Computed values

r2SCAN gives BaRuSi [P4/nmm] an imaginary part of the interband dielectric function at 0.5 eV of 28, an imaginary part of the interband dielectric function at 0.75 eV of 22, an imaginary part of the interband dielectric function at 1 eV of 25, an imaginary part of the interband dielectric function at 1.25 eV of 8.6, an imaginary part of the interband dielectric function at 1.5 eV of 5.7 and an imaginary part of the interband dielectric function at 2 eV of 7.5.